DFT results

Formula  Symmetry  Case  Theory  Lowest zone-center optical phonon frequency (negative if imaginary) [1/cm]
hexagonal diamond silicon  -  -  modified Tersoff (force field)  184.1
HgN₂Sn  I4̄2d  -  PBEsol+SOC  54.54
Al₃BaCu  I4mm  -  PET-OMat-S (machine-learned potential)  95.56
MoNbTiZn  P4mm  -  hybrid DFT (HSE06)  132.8
Zn3CdIn2P2N8  P1  -  hybrid DFT (HSE06)  102.0
BAl2As2Sb  Pm  -  DFT (r2SCAN)  71.34
Cr₇Ge  Pm3̄  +1% biaxial strain in the (001) plane, other dimensions held  DFT (r2SCAN)  155.4
D022 Pd₃Ta  I4/mmm  +3% biaxial strain in the (001) plane, other dimensions held  hybrid DFT (HSE06)  89.83
Co₂PbSc  Fm3̄m  -  PET-OMat-S (machine-learned potential)  167.5
Ag₂Hg₂LaMg  P3̄m1  -  PET-MAD-S 1.6 (machine-learned potential)  30.59
Sc₂Te  P3̄m1  -  MACE-MPA-0 (machine-learned potential)  113.3
As₂CaCu₂La  P3̄m1  on the lattice of CaLaPd2As2  SevenNet-0 (machine-learned potential)  63.18